At the r²SCAN level, Mg4Hf4Cu3AgIn4 [P-43m] shows a unit cell volume of 303.5 Å³ and a number of atoms in the cell of 16.